Computed values

We ran r²SCAN on Cu1 Pt3 (space group Pm-3m) (same cell size and shape as Au3Cu) (remark: doubtful) and found that its density of states within about 0.2 eV of the Fermi energy is 0.935 states/eV per atom.
When hexagonal HfB2 is calculated with PBEsol, the density of states within about 0.2 eV of the Fermi energy is 0.101 states/eV per atom, the Voigt–Reuss–Hill shear modulus is 256.1 GPa, the isotropic Young's modulus in the Voigt–Reuss–Hill (VRH) scheme is 581.6 GPa, the elastic stiffness coefficient c11 is 624.4 GPa, the elastic stiffness coefficient c12 is 70.86 GPa and the elastic stiffness coefficient c13 is 132.7 GPa. When it is measured, the shear modulus is 228 GPa and the Young's modulus is 480 GPa (hexagonal).
We ran PBEsol on Al3 Ta1 (space group Cmmm) (same cell size and shape as TaW3) and found that its density of states within about 0.2 eV of the Fermi energy is 0.475 states/eV per atom, its Fermi-surface average of v_F is 6.487 10⁵ m/s, its Drude ħω_p (rms average over x, y and z) is 6.421 eV and its directionally averaged resistivity–mean free path product is 9.158 10⁻¹⁶ Ω m².
We ran PBEsol on alpha-Sn (space group Fd-3m) (-2% uniaxial strain parallel to [111]) and found that its density of states within about 0.2 eV of the Fermi energy is 0.071 states/eV per atom, its energy difference ΔE with respect to the unstrained lattice is 2.476 meV/atom and its uniaxial stress σ (positive in tension) is -1.213 GPa.
We ran PBEsol on C1 Mo1 Ti1 (space group P3m1) and found that its density of states within about 0.2 eV of the Fermi energy is 0.635 states/eV per atom, its Fermi-surface average of v_F is 2.079 10⁵ m/s, its Drude ħω_p (rms average over x, y and z) is 2.330 eV, its Drude ħω_p (ab-plane component) is 2.312 eV, its ω_p ∥ c is 2.365 eV and its directionally averaged resistivity–mean free path product is 18.48 10⁻¹⁶ Ω m².
We ran PBEsol on Al1 B1 Sb2 (space group R3m) and found that its density of states within about 0.2 eV of the Fermi energy is 0.079 states/eV per atom, its Voigt–Reuss–Hill shear modulus is 38.99 GPa, its isotropic Young's modulus in the Voigt–Reuss–Hill (VRH) scheme is 97.96 GPa, its elastic stiffness coefficient c11 is 112.8 GPa, its elastic stiffness coefficient c12 is 34.80 GPa and its elastic stiffness coefficient c13 is 38.39 GPa.
When Ba2 N1 (space group R-3m) (external pressure of 2 GPa) is calculated with r²SCAN, the density of states within about 0.2 eV of the Fermi energy is 0.576 states/eV per atom, the Fermi-surface average of v_F is 2.963 10⁵ m/s, the Drude ħω_p (rms average over x, y and z) is 2.205 eV, the Drude ħω_p (ab-plane component) is 2.612 eV, the ω_p ∥ c is 0.969 eV and the directionally averaged resistivity–mean free path product is 32.58 10⁻¹⁶ Ω m².
We ran r²SCAN+SOC on Al5 Ta1 Ti1 W1 (space group P4/mmm) and found that its density of states within about 0.2 eV of the Fermi energy is 0.435 states/eV per atom.
When Ni3 Si1 (space group Pm-3m) is calculated with WC (remark: doubtful: the average over energy may be far from the value at the Fermi level itself, and can even change the other way), the density of states within about 0.2 eV of the Fermi energy is 0.552 states/eV per atom and the Fermi-surface average of v_F is 1.504 10⁵ m/s.
We ran LDA+SOC on rock-salt HfC and found that its density of states within about 0.2 eV of the Fermi energy is 0.128 states/eV per atom.
We ran PBEsol on B2 HfRu (space group Pm-3m) and found that its density of states within about 0.2 eV of the Fermi energy is 0.224 states/eV per atom, its Fermi-surface average of v_F is 6.739 10⁵ m/s, its Voigt–Reuss–Hill shear modulus is 104.4 GPa, its isotropic Young's modulus in the Voigt–Reuss–Hill (VRH) scheme is 269.8 GPa, its elastic stiffness coefficient c11 is 406.1 GPa and its elastic stiffness coefficient c12 is 121.8 GPa.
When L12 HfRh3 is calculated with PBEsol, the density of states within about 0.2 eV of the Fermi energy is 0.864 states/eV per atom, the Fermi-surface average of v_F is 4.362 10⁵ m/s, the Drude ħω_p (rms average over x, y and z) is 6.095 eV and the directionally averaged resistivity–mean free path product is 7.040 10⁻¹⁶ Ω m².
We ran LDA on Ca2 Cd1 Pd2 (space group Immm) and found that its density of states within about 0.2 eV of the Fermi energy is 0.405 states/eV per atom.
When B11 ZrAg (space group P4/nmm) is calculated with rVV10, the density of states within about 0.2 eV of the Fermi energy is 0.590 states/eV per atom and the Fermi-surface average of v_F is 4.569 10⁵ m/s.
When C3 Hf1 Ti1 W1 (space group P3m1) is calculated with PW91, the density of states within about 0.2 eV of the Fermi energy is 0.263 states/eV per atom.
When hexagonal close-packed La is calculated with PBE (remark: doubtful), the density of states within about 0.2 eV of the Fermi energy is 1.829 states/eV per atom and the Fermi-surface average of v_F is 3.028 10⁵ m/s.
When Lu (space group P63/mmc) (external pressure of 2 GPa) is calculated with PBE, the density of states within about 0.2 eV of the Fermi energy is 1.658 states/eV per atom.
We ran WC on Al3 Cu2 (space group P-3m1) ((0001) plane strained biaxially by +1%) and found that its density of states within about 0.2 eV of the Fermi energy is 0.263 states/eV per atom.
We ran LDA (VWN) on Cu2 Ge1 Li1 (space group Fm-3m) and found that its density of states within about 0.2 eV of the Fermi energy is 0.232 states/eV per atom and its Fermi-surface average of v_F is 10.79 10⁵ m/s.
When SbAl (space group Pmmn) is calculated with PBE (remark: doubtful: it relaxed to a cell whose proportions differ from the given one's by over 8%), the density of states within about 0.2 eV of the Fermi energy is 0.427 states/eV per atom and the Fermi-surface average of v_F is 8.762 10⁵ m/s.
We ran PW91 on a (11-20) slab of Rh1 Ru1 (space group R-3m) (4.0 Å thin film) and found that its density of states within about 0.2 eV of the Fermi energy is 1.495 states/eV per atom.
When Si1 Sn1 Te1 (space group P4/nmm) is calculated with r²SCAN+rVV10, the density of states within about 0.2 eV of the Fermi energy is 0.370 states/eV per atom.
When Mo2AsN (space group P-6m2) is calculated with PBE, the density of states within about 0.2 eV of the Fermi energy is 0.554 states/eV per atom and the Fermi-surface average of v_F is 4.513 10⁵ m/s.
We ran r²SCAN on C1 N1 Ti1 V1 (space group P3m1) and found that its density of states within about 0.2 eV of the Fermi energy is 0.259 states/eV per atom, its Fermi-surface average of v_F is 3.373 10⁵ m/s, its Voigt–Reuss–Hill shear modulus is 150.8 GPa, its isotropic Young's modulus in the Voigt–Reuss–Hill (VRH) scheme is 386.6 GPa, its elastic stiffness coefficient c11 is 561.9 GPa and its elastic stiffness coefficient c12 is 175.3 GPa.